Calculated properties

AFQMC on cohesion (against r²SCAN) run on Sr₂Zn₃As₂O₂ (I4/mmm) finished: correction by AFQMC to the cohesive energy = -0.11 eV per atom
AFQMC on cohesion (against r²SCAN) run on BaSrMgWO6 (F-43m) finished: correction by AFQMC to the cohesive energy = -0.01 eV per atom